Computed values

Formula	Symmetry	Case	Functional	Remark	Result	observed
tetragonal Ta4Re4C	P4/mmm, #123	-	DFT (r2SCAN)	-	density 18.07 g/cm³; energy above competing phases 109 meV/atom; cohesive energy 8.13 eV/atom; states at Fermi level 0.36 per eV per atom	-
orthorhombic LaBiIn2O6	Imm2, #44	-	DFT (r2SCAN)	-	density 7.963 g/cm³; mean distance to the nearest neighbour 2.178 Å; lattice constant a 5.784 Å; lattice constant b 8.298 Å; lattice constant c 5.852 Å; mean distance from the In site to its 6 nearest neighbours 2.160 Å	-
CsCl-type RhAl	-	+1% (110) biaxial strain	DFT (r2SCAN)	-	density 8.069 g/cm³; mean distance to the nearest neighbour 2.575 Å; shortest distance from Al to its first shell of neighbours 2.575 Å; longest distance from Al to its first shell of neighbours 2.605 Å; strain normal to the (110) plane -0.748 %	unstrained RhAl (Pm-3m): density 8.1 g/cm³ (X-ray)
monoclinic MoO2(SeO3)	P21/c, #14	-	r2SCAN+rVV10	-	density 4.00 g/cm³; cohesive energy 4.77 eV/atom	-
Te0.63As0.24Ge0.13 glass	-	-	r2SCAN+rVV10	a learned potential made the glass	density 5.321 g/cm³; Young's modulus 18.934 GPa; mean coordination 2.563; mean bond length 2.654 Å; formation energy 0.090 eV/atom	-
Cu2CoSe3	P-3	-	r2SCAN+rVV10	-	density 6.72 g/cm³; energy above competing phases 44 meV/atom; cohesive energy 3.81 eV/atom; states at Fermi level 0.36 per eV per atom	-
hafnium zirconium aluminum barium oxynitride glass (Hf0.53Zr0.26Al0.13Ba0.08O1.172N0.456)	-	-	r2SCAN+rVV10	a learned potential made the glass	density 7.47 g/cm³	-
Sr2OsH6	Fm-3m	-	DFT (r2SCAN)	-	density 5.58 g/cm³; energy above competing phases -191 meV/atom; cohesive energy 3.55 eV/atom	-
trigonal ZnMg5Se4Te2	P3m1, #156	-	DFT-PBEsol	-	density 3.787 g/cm³; mean distance to the nearest neighbour 2.587 Å; lattice constant a 4.274 Å; lattice constant c 21.01 Å; mean distance from the Zn site to its 4 nearest neighbours 2.577 Å	-
amorphous Hf53La19Y19Si9 oxide	-	-	r2SCAN+rVV10	a learned potential made the glass	density 7.453 g/cm³; Young's modulus 119.290 GPa; mean coordination of the cations 6.312; mean bond length 2.213 Å; formation energy -3.716 eV/atom	-
trigonal InGeSe3	P-31m, #162	-	r2SCAN+rVV10	-	density 5.50 g/cm³; energy above competing phases -41 meV/atom; cohesive energy 3.48 eV/atom	-
Fe5Ga	C2/m	-	DFT (r2SCAN)	-	density 8.07 g/cm³; energy above competing phases -5 meV/atom; cohesive energy 4.45 eV/atom; states at Fermi level 0.47 per eV per atom	-
Na2SnGeCl6	R3	-0.5% uniaxial strain along [1-100]	DFT (r2SCAN)	-	density 2.475 g/cm³; mean distance to the nearest neighbour 2.531 Å; shortest distance from Sn to its first shell of neighbours 2.568 Å; longest distance from Sn to its first shell of neighbours 2.569 Å; mean transverse strain 0.180 %	-
silicon scandium aluminum lanthanum oxynitride glass (Si0.57Sc0.23Al0.11La0.09O1.066N0.479)	-	-	a learned potential	-	density 3.350 g/cm³; number density 78.329 atoms/nm³; mean coordination of the cations 4.698	-
HfNbInC	P-6m2	-	DFT (r2SCAN)	-	density 9.99 g/cm³; energy above competing phases 7 meV/atom; states at Fermi level 0.33 per eV per atom	-
triclinic Zn3Cd3SnGe5As12	P1, #1	-	DFT (r2SCAN)	-	density 5.444 g/cm³; mean distance to the nearest neighbour 2.472 Å; lattice constant a 7.030 Å; lattice constant b 7.042 Å; lattice constant c 13.07 Å; mean distance from Ge to its 4 nearest neighbours 2.450 Å	-
monoclinic Sn2Te5	C2/m, #12	-	DFT (r2SCAN)	-	density 5.63 g/cm³; energy above competing phases 60 meV/atom; cohesive energy 2.65 eV/atom	-
tetragonal La2Ni4ZnSn3	P-4m2, #115	-	DFT (r2SCAN)	-	density 7.90 g/cm³	-
monoclinic AcCoAl	C2/m, #12	-	DFT (r2SCAN)	-	density 7.62 g/cm³; energy above competing phases 176 meV/atom; cohesive energy 4.14 eV/atom	-
tetragonal Mg2NF	I41/amd, #141	-	optB86b-vdW	-	density 3.06 g/cm³; energy above competing phases 1 meV/atom	density 3.07 g/cm³ (tetragonal, X-ray density, powder X-ray diffraction)
Ag2MgBe3Al2Te8	P1	-	r2SCAN+rVV10	-	density 5.07 g/cm³; cohesive energy 3.43 eV/atom	-
monoclinic ZrTa2C3	C2/m, #12	-	DFT (r2SCAN)	-	density 11.60 g/cm³; energy above competing phases 0 meV/atom; cohesive energy 8.23 eV/atom; states at Fermi level 0.26 per eV per atom	-
tetragonal ordered CaSnTe1.75Se0.25	I4mm, #107	-	r2SCAN+rVV10	-	density 5.32 g/cm³; energy above competing phases 39 meV/atom; cohesive energy 3.80 eV/atom	-
Cs2CaCl4	I4/mmm	-	DFT (r2SCAN)	-	density 2.97 g/cm³; energy above competing phases 0 meV/atom; cohesive energy 3.76 eV/atom	-